DFT results

crystal  space group  case  theory  remark  result
Ba$_3$La$_2$Cr$_2$Ti$_3$O$_{15}$  Cmmm, no. 65  -  r²SCAN+U  -  bulk over shear modulus 1.60; longitudinal sound speed 7.33 km/s; transverse sound speed 4.28 km/s; mean sound speed 4.75 km/s; Debye temperature 612 K; minimum lattice thermal conductivity 1.7 W/(m K)
Sc$_4$NiAl$_3$  P4/mmm, no. 123  -  r2SCAN meta-GGA  -  mean Bader basin volume (Sc) 12.1 Å³; mean Bader basin volume (Ni) 22.1 Å³; mean Bader basin volume (Al) 25.3 Å³
AgCuAl$_2$Te$_4$  I-42m, no. 121  Co dopant on a Cu site  r²SCAN+rVV10 with HSE06 band edges  further charges may be stable  unpaired electrons (charge +1) 3; unpaired electrons (charge 0) 2
Sr7CaCo2Fe6O24  Amm2  -  r²SCAN+U  -  quadrupole coupling size (Co) 195 MHz; highest NQR line (Co) 41.7 MHz
Sr$_3$Co(CN)$_3$  P6$_3$/m, no. 176  at 300 K  r2SCAN meta-GGA  -  median speed (heat carriers) 2.4 km/s; median lifetime (heat carriers) 8.2 ps
niobium diphosphide  C2/m, no. 12  +1% biaxial strain in the (001) plane, other dimensions held  PET-OMat-S (machine-learned potential)  -  lowest optical phonon at the zone centre (negative if imaginary) 153.5 cm⁻¹
R3m MoS2(0001) on C2/c Ta2O5(100)  -  -  r²SCAN+rVV10  -  work of separation 0.39 J/m²; shortest distance across 2.98 Å; interface dipole -0.22 eV
In$_3$TeBr$_7$  Cm, no. 8  -  r²SCAN+rVV10  -  exfoliation energy 11.8 meV/Å²; exfoliation energy 58 meV/atom; layer step in vacuum level 0.18 eV; layer thickness between outermost nuclei 3.42 Å
SrOs$_2$O$_6$  P-31m, no. 162  +0.5% biaxial strain in the (0001) plane  r2SCAN meta-GGA  -  lattice constant a 5.331 Å; lattice constant c 5.092 Å; density 7.473 g/cm³; mean distance to the nearest neighbour 2.015 Å; shortest distance from Os to its first shell of neighbours 1.948 Å; longest distance from Os to its first shell of neighbours 1.948 Å
PbSe(100) [Fm-3m] covered by BeS(100) [F-43m]  -  -  r²SCAN+rVV10  -  work of separation 0.59 J/m²; shortest distance across 2.21 Å; interface dipole 1.18 eV
BiMgTiP<sub>3</sub>O<sub>12</sub>  No. 161  -  r2SCAN meta-GGA  -  quadrupole coupling size (Mg) 4.99 MHz; highest NQR line (Mg) 1.50 MHz; field gradient Vzz (Ti) 0.138 ×10²¹ V/m²; field gradient's asymmetry (Ti) 0.00; quadrupole coupling size (Ti) 0.822 MHz; highest NQR line (Ti) 0.176 MHz
InSiTe$_3$  P-31m, no. 162  freestanding sheet, 3 layers  HSE06+D3  -  theoretical smallest direct gap 1.241 eV; hole mass (harmonic mean over directions) 0.301 m_e